First-principles data

DFT-r2SCAN gives Sr3BN3 (space group P4/mmm) a heat capacity at constant volume (50 K) of 33.6 J/(mol K), a heat capacity at constant volume (100 K) of 79.8 J/(mol K), a heat capacity at constant volume (200 K) of 121.8 J/(mol K), a heat capacity at constant volume (298 K) of 139.3 J/(mol K), a heat capacity at constant volume (600 K) of 159.6 J/(mol K) and a heat capacity at constant volume (1000 K) of 168.0 J/(mol K). r2SCAN+rVV10 gives Sr3PBr3 (space group I4132) a heat capacity at constant volume (50 K) of 81.9 J/(mol K), a heat capacity at constant volume (100 K) of 135.1 J/(mol K), a heat capacity at constant volume (200 K) of 162.4 J/(mol K), a heat capacity at constant volume (298 K) of 168.7 J/(mol K), a heat capacity at constant volume (600 K) of 172.9 J/(mol K) and a heat capacity at constant volume (1000 K) of 174.3 J/(mol K). PBEsol+DMFT predicts that CoIr2Mo (space group Ama2) (+2% uniaxial strain along [100]) has a γ_el of 11.912 mJ/(mol K²). PBEsol+DMFT gives the (100) surface of LaRhPF (space group P4/nmm) (9.7 Å film) a γ_el of 5.092 mJ/(mol K²). DFT-r2SCAN predicts that SnAgTi6 (space group P-6m2) has a formation energy relative to the convex hull of 63 meV/atom, an E_coh of 4.40 eV/atom, a density of states at the Fermi level of 0.59 per eV per atom, a band-structure Sommerfeld coefficient γ_band of 11.04 mJ/(mol K²), a ρ_calc of 6.02 g/cm^3 and a formation energy per atom including spin-orbit coupling of -0.126 eV/atom. PBEsol+DMFT gives CuRu2 (space group P6_3/mmc) a γ_el of 10.032 mJ/(mol K²). PBEsol+DMFT gives L12 Pt3Ti (space group Pm-3m) (-2% uniaxial strain along [110]) a γ_el of 3.008 mJ/(mol K²). PBEsol+DMFT predicts that Mn2Cr2VTa7 (space group I4mm) has a γ_el of 24.00 mJ/(mol K²). r2SCAN+rVV10 predicts that Sr2YbS3 (space group P-3m1) has a formation energy relative to the convex hull of 29 meV/atom, an E_coh of 5.03 eV/atom, a density of states at the Fermi level of 0.42 per eV per atom, a band-structure Sommerfeld coefficient γ_band of 5.88 mJ/(mol K²), a ρ_calc of 4.90 g/cm^3 and a formation energy per atom including spin-orbit coupling of -2.460 eV/atom. DFT-r2SCAN predicts that InTiS2 (space group R-3m) has a formation energy relative to the convex hull of 19 meV/atom, an E_coh of 4.43 eV/atom, a density of states at the Fermi level of 0.53 per eV per atom, a band-structure Sommerfeld coefficient γ_band of 5.00 mJ/(mol K²) and a ρ_calc of 4.41 g/cm^3. As measured, LiClO4(H2O) (phase not stated) has a standard entropy of 155.2 J/(mol K) (298 K). DFT-r2SCAN predicts that LiClO4·H2O (space group C2/c) has a vibrational entropy at 50 K of 14.4 J/(mol K), a vibrational entropy at 100 K of 45.0 J/(mol K), a vibrational entropy at 200 K of 102.6 J/(mol K), a vibrational entropy at 298 K of 150.3 J/(mol K), a vibrational entropy at 600 K of 260.1 J/(mol K) and a vibrational entropy at 1000 K of 355.5 J/(mol K). PBEsol+DMFT predicts that Lu3Co2Zn (space group P4/mmm) (on the lattice of Y3Co2Zn) has a γ_el of 20.376 mJ/(mol K²). DFT-r2SCAN gives Fe6V5Ti (space group Cmmm) a formation energy relative to the convex hull of 48 meV/atom, an E_coh of 4.75 eV/atom, a density of states at the Fermi level of 0.69 per eV per atom, a band-structure Sommerfeld coefficient γ_band of 19.6 mJ/(mol K²) and a ρ_calc of 6.88 g/cm^3. DFT-r2SCAN gives SrNbF6 (space group R-3m) a heat capacity at constant volume (50 K) of 60.0 J/(mol K), a heat capacity at constant volume (100 K) of 110.4 J/(mol K), a heat capacity at constant volume (200 K) of 156.8 J/(mol K), a heat capacity at constant volume (298 K) of 175.2 J/(mol K), a heat capacity at constant volume (600 K) of 192.8 J/(mol K) and a heat capacity at constant volume (1000 K) of 196.8 J/(mol K). DFT-r2SCAN gives HfFeAl3 (space group Pnma) a formation energy relative to the convex hull of 151 meV/atom, an E_coh of 4.63 eV/atom, a density of states at the Fermi level of 0.41 per eV per atom, a band-structure Sommerfeld coefficient γ_band of 4.90 mJ/(mol K²), a ρ_calc of 6.50 g/cm^3 and a formation energy per atom including spin-orbit coupling of -0.272 eV/atom. DFT-r2SCAN gives AgVO3 (space group R-3) a heat capacity at constant volume (50 K) of 22.5 J/(mol K), a heat capacity at constant volume (100 K) of 47.0 J/(mol K), a heat capacity at constant volume (200 K) of 79.0 J/(mol K), a heat capacity at constant volume (298 K) of 96.5 J/(mol K), a heat capacity at constant volume (600 K) of 115.5 J/(mol K) and a heat capacity at constant volume (1000 K) of 121.0 J/(mol K). DFT-r2SCAN predicts that La5Ge3 (space group I4/mcm) has a formation energy relative to the convex hull of 44 meV/atom, an E_coh of 4.73 eV/atom, a density of states at the Fermi level of 0.90 per eV per atom, a band-structure Sommerfeld coefficient γ_band of 16.96 mJ/(mol K²) and a ρ_calc of 6.49 g/cm^3. DFT-r2SCAN predicts that Tl2Eu (space group P6_3/mmc) has a vibrational entropy at 50 K of 43.5 J/(mol K), a vibrational entropy at 100 K of 86.7 J/(mol K), a vibrational entropy at 200 K of 135.9 J/(mol K), a vibrational entropy at 298 K of 165.3 J/(mol K), a vibrational entropy at 600 K of 217.2 J/(mol K) and a vibrational entropy at 1000 K of 255.6 J/(mol K). DFT-r2SCAN predicts that scheelite-type VYO4 has a vibrational entropy at 50 K of 4.8 J/(mol K), a vibrational entropy at 100 K of 23.4 J/(mol K), a vibrational entropy at 200 K of 69.0 J/(mol K), a vibrational entropy at 298 K of 108.6 J/(mol K), a vibrational entropy at 600 K of 196.2 J/(mol K) and a vibrational entropy at 1000 K of 268.2 J/(mol K). DFT-r2SCAN predicts that NbBaF7 (space group P2_1/m) has a heat capacity at constant volume (50 K) of 51.3 J/(mol K), a heat capacity at constant volume (100 K) of 97.2 J/(mol K), a heat capacity at constant volume (200 K) of 158.4 J/(mol K), a heat capacity at constant volume (298 K) of 187.2 J/(mol K), a heat capacity at constant volume (600 K) of 213.3 J/(mol K) and a heat capacity at constant volume (1000 K) of 220.5 J/(mol K). PBEsol+DMFT gives Al3RuTa2 (space group P6_3/mmc) a γ_el of 10.932 mJ/(mol K²). DFT-r2SCAN predicts that Mo2MnMgN4 (space group P2/c) has a vibrational entropy at 50 K of 3.2 J/(mol K), a vibrational entropy at 100 K of 19.2 J/(mol K), a vibrational entropy at 200 K of 68.0 J/(mol K), a vibrational entropy at 298 K of 116.8 J/(mol K), a vibrational entropy at 600 K of 232.0 J/(mol K) and a vibrational entropy at 1000 K of 328.0 J/(mol K). r2SCAN+rVV10, harmonic, at constant volume predicts that SnBaS3 (space group Pnma) has a constant-volume heat capacity at 298 K (r2SCAN, harmonic approximation) of 116.0 J/(mol K). DFT-r2SCAN gives Cu8K3Se6 (space group C2/m) a formation energy relative to the convex hull of 14 meV/atom, an E_coh of 3.43 eV/atom, a density of states at the Fermi level of 0.33 per eV per atom, a band-structure Sommerfeld coefficient γ_band of 13.1 mJ/(mol K²) and a ρ_calc of 5.30 g/cm^3. DFT-r2SCAN gives Pt6NiFe5 (space group Cmmm) a formation energy relative to the convex hull of 1 meV/atom, an E_coh of 5.50 eV/atom, a density of states at the Fermi level of 0.46 per eV per atom, a band-structure Sommerfeld coefficient γ_band of 13.0 mJ/(mol K²), a ρ_calc of 15.11 g/cm^3 and a formation energy per atom including spin-orbit coupling of -0.314 eV/atom. PBEsol+DMFT predicts that Sn3Co2V (space group Cmmm) has a γ_el of 41.940 mJ/(mol K²). DFT-r2SCAN gives In3AgLa (space group I4mm) a formation energy relative to the convex hull of 3 meV/atom, an E_coh of 3.27 eV/atom, a density of states at the Fermi level of 0.25 per eV per atom, a band-structure Sommerfeld coefficient γ_band of 3.00 mJ/(mol K²) and a ρ_calc of 7.67 g/cm^3. DFT-r2SCAN predicts that Sc2Co3Pt (space group P63/mmc) has a formation energy relative to the convex hull of 18 meV/atom, an E_coh of 5.21 eV/atom, a density of states at the Fermi level of 0.49 per eV per atom, a band-structure Sommerfeld coefficient γ_band of 6.96 mJ/(mol K²), a ρ_calc of 8.71 g/cm^3 and a formation energy per atom including spin-orbit coupling of -0.558 eV/atom. DFT-r2SCAN gives Zn4Ag3Cu (space group P4/mmm) a formation energy relative to the convex hull of 24 meV/atom, an E_coh of 2.35 eV/atom, a density of states at the Fermi level of 0.23 per eV per atom, a band-structure Sommerfeld coefficient γ_band of 4.40 mJ/(mol K²) and a ρ_calc of 9.13 g/cm^3. DFT-r2SCAN gives SnGaIn2Ba (space group Imm2) a formation energy relative to the convex hull of 35 meV/atom, an E_coh of 3.04 eV/atom, a density of states at the Fermi level of 0.26 per eV per atom, a band-structure Sommerfeld coefficient γ_band of 3.10 mJ/(mol K²), a ρ_calc of 6.31 g/cm^3 and a formation energy per atom including spin-orbit coupling of -0.457 eV/atom. DFT-r2SCAN predicts that AlYSr2S5 (space group Cmc2_1) has a heat capacity at constant volume (50 K) of 54.0 J/(mol K), a heat capacity at constant volume (100 K) of 123.3 J/(mol K), a heat capacity at constant volume (200 K) of 184.5 J/(mol K), a heat capacity at constant volume (298 K) of 204.3 J/(mol K), a heat capacity at constant volume (600 K) of 218.7 J/(mol K) and a heat capacity at constant volume (1000 K) of 222.3 J/(mol K). DFT-r2SCAN gives RuNi2 (space group C2/m) a formation energy relative to the convex hull of 107 meV/atom, an E_coh of 5.09 eV/atom, a density of states at the Fermi level of 1.10 per eV per atom, a band-structure Sommerfeld coefficient γ_band of 7.80 mJ/(mol K²) and a ρ_calc of 10.41 g/cm^3.